Calculated properties

Formula	Symmetry	Functional	Result
BaAg2Bi2	P4/nmm	SevenNet-0 (machine-learned potential)	unit-cell volume 302.3 Å³; number of formula units Z 2
monoclinic K3ScF6	C2/m	r2SCAN	unit-cell volume 346.0 Å³; number of atoms in the cell 20